Computed values

Within r²SCAN+rVV10, MnMg<sub>2</sub>PBr<sub>3</sub> (#156) is found to have a largest atomic moment of 3.71 μB, a magnetisation of 0.00 T and a lead of parallel spins over the best other order of -423 meV per magnetic atom. MoKBr<sub>4</sub> (#13) was studied in r²SCAN+rVV10, where its largest atomic moment equals 2.15 μB, its magnetisation equals 0.00 T and its lead of parallel spins over the best other order equals -2 meV per magnetic atom.